First-principles data

According to r2SCAN, Rb2Co3S4 (Ibam, #72) has a distance to the next valence band of its spin of 0.00 eV. At the r2SCAN level, Ba2CmSbO6 (R-3, #148) shows a distance to the next valence band of its spin of 0.16 eV. According to r2SCAN, Pr5Ta2O12 (C2/m) has a distance to the next valence band of its spin of 2.84 eV. At the r²SCAN+U+rVV10 level, KCdCoCl5 (C2/c, #15) shows a distance to the next valence band of its spin of 0.00 eV. According to r²SCAN+U, K2FeF5 (Pnma, #62) has a distance to the next valence band of its spin of 0.00 eV. According to r²SCAN+rVV10, KOsBr6 (C2/c) has a distance to the next valence band of its spin of 0.00 eV. At the r2SCAN level, BaGeRuO5 (C2/c) shows a distance to the next valence band of its spin of 0.01 eV. At the r²SCAN+rVV10 level, KGdS2 (R-3m) shows a distance to the next valence band of its spin of 0.00 eV. According to r2SCAN, Mg2PaPuO8 (Cmmm, #65) has a distance to the next valence band of its spin of 0.57 eV. At the r2SCAN level, LiCmOSe (P4/nmm, #129) shows a distance to the next valence band of its spin of 0.00 eV. According to r2SCAN, Na3ZrV2S6 (C2/m) has a distance to the next valence band of its spin of 0.04 eV. According to r²SCAN+U, ErNiNpO6 (P-31c) has a distance to the next valence band of its spin of 0.07 eV. According to r²SCAN+U+rVV10, CoUI6 (P-1, #2) has a distance to the next valence band of its spin of 0.00 eV. According to r2SCAN, Y6MnGe2S14 (P3, #143) has a distance to the next valence band of its spin of 0.00 eV. According to r2SCAN, In2AlCrS6 (C2/c) has a distance to the next valence band of its spin of 0.00 eV. At the r²SCAN+rVV10 level, Na3USn2Se6 (C2/m) shows a distance to the next valence band of its spin of 0.01 eV. At the r²SCAN+U level, Mg2MnAsO6 (P1, #1) shows a distance to the next valence band of its spin of 0.75 eV. At the r²SCAN+U level, FeSiP3O11 (R-3c, #167) shows a distance to the next valence band of its spin of 0.00 eV. According to r²SCAN+rVV10, NaCa2PbCl8 (P2/m) has a distance to the next valence band of its spin of 0.62 eV. At the r2SCAN level, GdNbO4 (I4_1/a, #88) shows a distance to the next valence band of its spin of 0.00 eV. According to r2SCAN, Cs2BiPuO6 (Fm-3m, #225) has a distance to the next valence band of its spin of 0.10 eV. At the r2SCAN level, Gd2W4O15 (P-1) shows a distance to the next valence band of its spin of 0.00 eV. At the r2SCAN level, Sr2AlRuO6 (Fm-3m) shows a distance to the next valence band of its spin of 0.38 eV. According to r²SCAN+U+rVV10, KTiI3 (P1) has a distance to the next valence band of its spin of 0.00 eV and a distance to the valence top of the other spin of 0.06 eV. According to r²SCAN+U, CsGdFeO3 (P21/m) has a distance to the next valence band of its spin of 0.14 eV. At the r²SCAN+U level, NaSc2UO6 (R3, #146) shows a distance to the next valence band of its spin of 1.36 eV and a distance to the valence top of the other spin of 1.29 eV. According to r²SCAN+rVV10, FrRbVSe3 (C2/m, #12) has a distance to the next valence band of its spin of 0.00 eV. At the r2SCAN level, GdCuOSe (P4/nmm, #129) shows a distance to the next valence band of its spin of 0.00 eV. According to r²SCAN+U, FeSc2TiO6 (P1) has a distance to the next valence band of its spin of 1.05 eV. According to r2SCAN, Pb2Cm2O7 (Fd-3m, #227) has a distance to the next valence band of its spin of 0.17 eV. At the r2SCAN level, NiScON (P4/mmm, #123) shows a distance to the next valence band of its spin of 0.00 eV. At the r2SCAN level, Cs3Pb2CuF9 (C2/m) shows a distance to the next valence band of its spin of 0.53 eV.